Calculated properties

Na2GaRhO4 (space group P2/m) / r2SCAN / computed direct band gap 1.85 eV
K6Fe2O5 (space group Cm) / HSE06 / computed direct band gap 2.85 eV
K3YIr2O9 (space group P63/mmc) / HSE06 / computed direct band gap 2.01 eV
Mg3NiO4 (space group Pm-3m) / GW (G₀W₀@r2SCAN) / computed direct band gap 4.51 eV / computed band-gap energy (incl. SOC) 4.50 eV / renormalisation factor Z at the valence-band maximum 0.67 / QP renormalization factor Z_CBM 0.66